Simulation summary

Y6Al2ON (Fm-3m); r2SCAN meta-GGA; EFG tensor eigenvalue Vzz for Y -10.0 ×10²¹ V/m²; (Vxx − Vyy)/Vzz at the Y site 0.00; EFG tensor eigenvalue Vzz for Al 0.00 ×10²¹ V/m²; EFG tensor eigenvalue Vzz for O 0.00 ×10²¹ V/m²; EFG tensor eigenvalue Vzz for N 0.00 ×10²¹ V/m²
NiMnGe (P-62m); r2SCAN meta-GGA; EFG tensor eigenvalue Vzz for Mn -0.33 ×10²¹ V/m²; (Vxx − Vyy)/Vzz at the Mn site 0.82; magnitude of the Mn quadrupole coupling constant 2.62 MHz; highest nuclear quadrupole resonance frequency of manganese 0.714 MHz; EFG tensor eigenvalue Vzz for Ni 0.88 ×10²¹ V/m²; (Vxx − Vyy)/Vzz at the Ni site 0.22
RaSe3 (P-42_1m); r2SCAN+rVV10; EFG tensor eigenvalue Vzz for Ra -4.06 ×10²¹ V/m²; (Vxx − Vyy)/Vzz at the Ra site 0.00
AlYSi (P-6m2); r2SCAN meta-GGA; EFG tensor eigenvalue Vzz for Si -0.42 ×10²¹ V/m²; (Vxx − Vyy)/Vzz at the Si site 0.00
Au7As (Fm-3m); r2SCAN meta-GGA; EFG tensor eigenvalue Vzz for As 0.00 ×10²¹ V/m²
ZnPd4Fe (P4/mmm); r2SCAN meta-GGA; EFG tensor eigenvalue Vzz for Fe 1.00 ×10²¹ V/m²; (Vxx − Vyy)/Vzz at the Fe site 0.00; EFG tensor eigenvalue Vzz for Zn -0.84 ×10²¹ V/m²; (Vxx − Vyy)/Vzz at the Zn site 0.00; magnitude of the Zn quadrupole coupling constant 2.48 MHz; highest nuclear quadrupole resonance frequency of zinc 0.744 MHz
NaAtO3 (Pnma); r2SCAN meta-GGA; EFG tensor eigenvalue Vzz for Na -0.95 ×10²¹ V/m²; (Vxx − Vyy)/Vzz at the Na site 0.94; magnitude of the Na quadrupole coupling constant 2.40 MHz; highest nuclear quadrupole resonance frequency of sodium 1.36 MHz; EFG tensor eigenvalue Vzz for At -79.8 ×10²¹ V/m²; (Vxx − Vyy)/Vzz at the At site 0.18
β-ytterbium borate; r2SCAN meta-GGA; EFG tensor eigenvalue Vzz for B 2.73 ×10²¹ V/m²; (Vxx − Vyy)/Vzz at the B site 0.00; magnitude of the B quadrupole coupling constant 2.67 MHz; highest nuclear quadrupole resonance frequency of boron 1.34 MHz; EFG tensor eigenvalue Vzz for O -5.74 ×10²¹ V/m²; (Vxx − Vyy)/Vzz at the O site 0.86